Reported measurements

## KRh2As2 (ThCr2Si2 type, I4/mmm, 10 atoms per cell, X-ray diffraction)
Measured results
cell volume: 210.9 Å³